When Sr2CaPBi (P4/mmm, No. 123) (at 1.5 GPa) is calculated with hybrid DFT (HSE06), the calculated smallest valence-to-conduction band gap at the same k-point is 0.383 eV.

We ran DFT (r2SCAN) on NiMn<sub>2</sub>VP<sub>2</sub> (No. 26) and found that its shear modulus is 90 GPa and its Young's modulus E is 215 GPa.

We ran r2SCAN + spin-orbit coupling on electrons in Ag2SiTe2Se (Cmc21) (remark: The undoped crystal's own electrons and holes change the coefficient by 10 μV/K or more up to 10¹⁸ per cm³ at 900 K, and the second set's often at heavier doping and lower temperature too. Those values hang on the gap, and on giving electrons and holes the same relaxation time. r2SCAN usually makes a gap too narrow. HSE06 gives these bands a gap of 1.03 eV) and found that its maximum power factor divided by relaxation time at room temperature with a Seebeck coefficient magnitude of at least 100 μV/K is 1.6 ×10¹⁰ W/(m K² s).

When LaY5Cu4 (P4/mmm) is calculated with DFT (r2SCAN), the volume per atom is 23.7 Å³/atom.

We ran DFT (r2SCAN) on AlW (No. 227) and found that its average Bader volume per W atom is 22.8 Å³ and its average Bader volume per Al atom is 7.3 Å³.

We ran r2SCAN+rVV10 on PdSeI<sub>2</sub> (No. 2) and found that its ΔE<sub>f</sub> is -0.21 eV/atom.

When KCaReO5 (P4/nmm) is calculated with DFT (r2SCAN), the ΔE<sub>f</sub> is -2.35 eV/atom.

We ran DFT (r2SCAN) on PrPd2As2 (I4/mmm) and found that its electrical resistivity along the a axis at room temperature is 41 micro-ohm cm and its resistivity parallel to c at room temperature is 24 micro-ohm cm.

We ran DFT (r2SCAN) on YSeF (yttrium fluoroselenide) (No. 129) and found that its electron density-of-states effective mass is 0.47 m_e, its N<sub>c</sub> at room temperature is 8e+18 per cm³, its energy distance from the lowest conduction band to the next is 1.30 eV, its hole mass is 0.61 m_e, its DOS effective mass m*<sub>DOS</sub> (holes) is 1.6 m_e and its effective density of states for holes at room temperature is 5.2e+19 per cm³.

We ran DFT (r2SCAN) on Mg<sub>4</sub>CaS<sub>5</sub> (No. 12) (600 K) and found that its lattice thermal conductivity along the a axis within a single 100 nm grain is 2.5 W/mK, its phonon thermal conductivity in the b direction inside one 100 nm grain is 2.9 W/mK and its lattice thermal conductivity along the c axis within a single 100 nm grain is 2.5 W/mK.

When NbCuNa<sub>2</sub>S<sub>4</sub> (No. 121) is calculated with HSEsol, the calculated smallest valence-to-conduction band gap at the same k-point is 2.544 eV, the harmonic average of the effective mass of holes over crystal directions is 1.443 m_e, the elastic constant C<sub>11</sub> is 49.13 GPa, the elastic constant C<sub>12</sub> is 33.27 GPa, the elastic constant C<sub>13</sub> is 32.04 GPa and the elastic constant C<sub>33</sub> is 64.20 GPa.

When Ta<sub>2</sub>GaC(0001) on top of CaZnF<sub>4</sub>(101) is calculated with r2SCAN+rVV10 (remark: this method failed a lab check: work of separation), the work of separation W<sub>sep</sub> is 1.86 J m-2.

When a-Si<sub>0.9</sub>Nb<sub>0.1</sub>O<sub>2.05</sub>/4H-SiC is calculated with r2SCAN with hybrid band edges (remark: a learned potential made the glass), the VBO (barrier for holes from 4H-SiC into Si<sub>0.9</sub>Nb<sub>0.1</sub>O<sub>2.05</sub>) is 3.69 eV.

When RhIn2 (P4/mmm) is calculated with vdW-DF-cx, the ΔE<sub>f</sub> is -0.26 eV/atom.

We ran r2SCAN+rVV10 on Cs4AcO4 (C2/m) and found that its average Bader volume per Cs atom is 35.0 Å³, its average Bader volume per Ac atom is 22.4 Å³ and its average Bader volume per O atom is 17.3 Å³.

When Eu on Al's site in amorphous Al3O3N is calculated with hybrid DFT (HSE06) (remark: this method missed its lab check in oxides; a learned potential made the glass), the site-to-site standard deviation of the vertical transition level (0 → -1) relative to the valence band maximum is 0.52 eV and the site-to-site standard deviation of the vertical transition level (-1 → 0) relative to the valence band maximum is 0.46 eV.

When Ca2MgZn3 (R-3m) is calculated with DFT (r2SCAN), the ρ<sub>calc</sub> is 3.877 g cm⁻³, the mean nearest-neighbor separation is 2.988 Å, the cell length a is 5.684 Å, the c is 13.80 Å and the mean distance between the zinc site and the 6 closest atoms is 2.837 Å.

We ran DFT (r2SCAN) on HfY<sub>2</sub>O<sub>5</sub> (No. 63) and found that its highest principal lattice thermal conductivity (LTC) at room temperature from an r2SCAN phonon BTE calculation is 11.71 W/mK.

When C<sub>2</sub>H<sub>4</sub>N<sub>2</sub>O<sub>4</sub> (No. 2) is calculated with r2SCAN+rVV10, the number of 2p electrons per carbon atom in filled states is 2.3, the band center ε_2p − E<sub>VBM</sub> of occupied C states is -4.48 eV, the number of 1s electrons per hydrogen atom in filled states is 0.7, the band center ε_1s − E<sub>VBM</sub> of occupied H states is -5.19 eV, the number of 2p electrons per oxygen atom in filled states is 4.4 and the band center ε_2p − E<sub>VBM</sub> of occupied O states is -2.71 eV.

When CdNaI<sub>3</sub> (No. 148) is calculated with vdW-DF2, the electron effective mass m* is 0.25 m_e.

We ran DFT (r2SCAN) on Bi<sub>2</sub>Pt<sub>3</sub>Sb<sub>2</sub> (No. 14) and found that its N(E<sub>F</sub>) is 0.40 per eV per atom.

We ran r2SCAN with HSE06 band edges on a C atom occupying a N lattice site in Ga<sub>3</sub>ZnON<sub>3</sub> (No. 1) (crystallographic site 1a located at 0.49, 0.5, 0.19) and found that its ZPL energy for electron capture by the 0 charge state is 1.61 eV, its reorganisation energy λ for electron capture by a centre of charge 0 is 0.26 eV, its mean energy of the phonons coupled to electron capture by a center of charge 0 is 66 meV, its HR factor S, lower limit (e⁻ capture, charge state 0) is 4.0, its classical NMP barrier (e⁻ capture, initial charge state 0) is 1.73 eV and its PL peak position for radiative electron capture by the 0 charge state is 1.34 eV.

When the (11-23) FeMn<sub>4</sub>V<sub>5</sub> surface (No. 166) is calculated with DFT (r2SCAN), the E<sub>surf</sub> is 2.48 J m-2.

When ordered Ga<sub>0.5</sub>Al<sub>0.5</sub>P (No. 122) is calculated with DFT (r2SCAN) (remark: signs depend on the cell's orientation), the second-harmonic generation coefficient d14 is 27.4 pm/V.